DFT results

1. orthorhombic ordered Mg0.5Zn0.5Se (#31), Li_Zn: r2SCAN+rVV10 with HSE06 band edges (remark: further charges may be stable) zero-phonon line (ZPL) for electron capture at q = 0 2.39 eV, lattice relaxation energy for electron capture by the 0 charge state 0.52 eV, mean energy of the phonons coupled to electron capture by a center of charge 0 27 meV, S (Huang–Rhys, lower bound) for e⁻ capture at q = 0 19.4, classical NMP barrier (e⁻ capture, initial charge state 0) 1.68 eV, emission maximum assuming radiative electron capture by a center of charge 0 1.87 eV